r²SCAN+rVV10 predicts that Na₄SiS₄ (P4̄3m, cubic) has a conventional cell volume (9 atoms) of 202.9 Å³.
optB88-vdW predicts that Sr2Ta2Ir4Ga (C2/m) has a conventional cell volume of 397.8 Å³ and a number of formula units Z of 2.
r²SCAN+rVV10 predicts that HfNi₅Al₄ (P4/mmm, tetragonal) has a conventional cell volume of 124.2 Å³ and a number of formula units Z of 1.
DFT-PBEsol gives MgO (P3m1, trigonal) a conventional cell volume (10 atoms) of 119.5 Å³.
PBE+D3(BJ) predicts that AlGaSb2 (Cm) has a conventional cell volume of 934.1 Å³ and a number of atoms in the cell of 32.
DFT-r2SCAN predicts that Sr₂Nb₂O₅ (I4/mmm, tetragonal) has a conventional cell volume of 772.7 Å³ and a number of atoms in the cell of 54.
rev-vdW-DF2 gives HfPtSnS₆ (Cm, monoclinic) a conventional cell volume of 381.8 Å³, a number of formula units Z of 2 and a volume per atom of 21.21 Å³.
DFT-PBEsol predicts that BaZnSnSi2 (I-4m2) has a conventional cell volume (10 atoms) of 227.4 Å³.
DFT-PBEsol predicts that AuSe (C2/c, monoclinic) has a conventional cell volume of 174.7 Å³ and a number of formula units Z of 4.
DFT-PBEsol gives Cs₃TlCd₂Ti₂O₈ (P4̄, tetragonal) a conventional cell volume of 308.9 Å³ and a number of formula units Z of 1.
DFT-PBEsol predicts that CaYAsS (R3m, rhombohedral) has a conventional cell volume (hexagonal axes) of 280.3 Å³ and a number of formula units Z of 3.
r²SCAN+rVV10 predicts that AgBiSBr₂ (Cmcm, orthorhombic) has a conventional cell volume of 516.2 Å³, a number of atoms in the cell of 20 and a volume per atom of 25.81 Å³.
DFT-r2SCAN predicts that Zn₇Ga₂₄O₄N₂₆ (Imm2, orthorhombic) has a conventional cell volume of 1575 Å³ and a number of atoms in the cell of 122.
DFT-r2SCAN gives Tc₈Co (I4/mmm, tetragonal) a conventional cell volume of 253.6 Å³, a number of atoms in the cell of 18 and a volume per atom of 14.09 Å³.
DFT-r2SCAN predicts that Ta₂WCu (P4/mmm, tetragonal) has a conventional cell volume of 63.70 Å³ and a number of formula units Z of 1.
DFT-r2SCAN predicts that wolframite-type ScTaO4 (P2/c) has a conventional cell volume of 139.8 Å³, a number of atoms in the cell of 12 and a volume per atom of 11.65 Å³.